First-principles data

At the PBEsol+DMFT at 600 K with a fixed double counting level, C<sub>3</sub>Ta<sub>2</sub>Zr (P-3m1) (double counting: fixed, bands: pbesol, kelvin: 600) shows a magnetic ions' share of the states at the poorer edge of the gap by DMFT, taken as 0 if there is no gap or a wide band sets it of 0.00 %.